{"compound": "Zr2NbIr", "space_group": "#123", "method": "r²SCAN", "modulus of the niobium nuclear quadrupole coupling e²Qq/h [MHz]": 30.6, "highest zero-field quadrupole resonance frequency of the Nb nuclei [MHz]": 5.10}